First-principles data

With DFT (r2SCAN), we obtain for Sc₅TiRu₆ (No. 65) a cell volume (Z = 2) of 382.3 Å³.